Task: estimate the strained cells' levels (r2SCAN, without spin-orbit coupling) result for NaP2 [C2/m, No. 12].
Answer: deformation potential constant for holes 1.2 eV